First-principles data

monoclinic Ca2NbN3 (calcium niobium nitride) (space group C2/c) / DFT-r2SCAN / energy above the ground-state hull 10 meV atom⁻¹ / cohesive energy of the solid 5.57 eV/atom / calculated density 4.35 g/cm³
monoclinic Mg-Ni compound Mg2Ni7 (space group C2/m), (001) surface plane / DFT-PBEsol / WF 4.68 eV